Simulation summary

When Sr2CmSbO6 [P21/c] is calculated with r²SCAN, the valence-band separation Ev1 − Ev2 within the VBM spin channel is 0.12 eV. When MnS2O6F2 [P-3] is calculated with r²SCAN+U+rVV10, the valence-band separation Ev1 − Ev2 within the VBM spin channel is 0.03 eV. When Ba2CdPuO6 [P21/c] is calculated with r²SCAN, the valence-band separation Ev1 − Ev2 within the VBM spin channel is 0.00 eV. We ran r²SCAN+rVV10 on KCeGeSe4 [P21] and found that its valence-band separation Ev1 − Ev2 within the VBM spin channel is 0.00 eV and its separation of the valence-band edges of the two spin channels is 0.96 eV.